We ran r²SCAN with HSE06 band edges on an O vacancy in HO₈P₂RbZn₂ (space group P1̄) (Wyckoff 2i, at 0.15 0.61 0.88 in direct coordinates) (remark: further charges may be stable; From another starting structure this defect rearranged the whole cell, so a lower form exists, its energies are upper limits, and its levels may be wrong) and found that its (0/+2) thermodynamic transition level above the valence band edge is 2.34 eV and its (0/+2) thermodynamic transition level below the conduction band edge is 3.62 eV. We ran r²SCAN+rVV10 with HSE06 band edges on a Cl vacancy in SiS2-type beryllium dichloride and found that its (0/+1) thermodynamic transition level above the valence band edge is 4.06 eV, its (0/+1) thermodynamic transition level below the conduction band edge is 3.79 eV, its (−1/0) thermodynamic transition level above the valence band edge is 5.86 eV and its (−1/0) thermodynamic transition level below the conduction band edge is 1.99 eV. We ran HSE06 on Er replacing Mg in MgO₁₀P₂Ti₂ (space group P2₁/c) (remark: further charges may be stable; 4f levels left out) and found that its (0/+1) thermodynamic transition level above the valence band edge is 4.08 eV and its (0/+1) thermodynamic transition level below the conduction band edge is 0.98 eV. When a Cr vacancy in C₁₈H₁₅CrNO₃ (space group P1̄) is calculated with HSE06, the (−1/0) thermodynamic transition level above the valence band edge is 1.41 eV, the (−1/0) thermodynamic transition level below the conduction band edge is 2.57 eV, the (−2/−1) thermodynamic transition level above the valence band edge is 3.73 eV and the (−2/−1) thermodynamic transition level below the conduction band edge is 0.25 eV.